DFT results

According to r2SCAN, Sr4Fe4O11 (Cmmm) has a total spin moment of 0.00 μB per formula unit.
At the r2SCAN level, CsRb4I5 (Pmma) shows a total magnetic moment per formula unit of 0.00 μB.
At the r2SCAN level, G-phase Al16Co7Hf6 shows a net moment of 6.42 μB/formula unit.
According to r2SCAN, NpCu2Li2S4 (C2/m) has a net moment per formula unit of 0.00 μB.
According to r2SCAN, Ga2CuZnEu (I212121) (remark: another spin order may be lower) has a magnetic moment per formula unit of 6.96 μB.
According to r2SCAN, CoLa6O12 (R-3) has a magnetic moment per formula unit of 3.00 μB.
At the r2SCAN level, CdScZrF9 (P3m1) shows a magnetic moment per formula unit of 0.00 μB.
At the r2SCAN+rVV10 level, marcasite FeTe2 (Pnnm) shows a magnetic moment of 0.00 μB per formula unit.
At the LDA (VWN) level, FeRu (Cmmm) (remark: another spin order may be lower) shows a total magnetic moment per formula unit of 3.05 μB.
According to r2SCAN+U, Ra2NpAmO6 (P-1) has a net moment of 0.00 μB per formula unit.
According to r2SCAN, CrB5 (P-6m2) has a total spin moment per formula unit of 0.00 μB.
According to r2SCAN, VBiO4 (C2) has a magnetic moment of 0.00 μB per formula unit.
According to r2SCAN, Cd7Nd2 (P-3m1) (remark: 4f moments left out) has a magnetic moment per formula unit of 0.00 μB.
According to r2SCAN, LaCu2Ga3 (P6/mmm) has a net magnetic moment per formula unit of 0.00 μB.
According to r2SCAN, Ga3Rh5O12 (R3) has a total magnetic moment of 0.00 μB/formula unit.
According to r2SCAN, CaCCl (C2/m) has a magnetic moment of 0.00 μB/formula unit.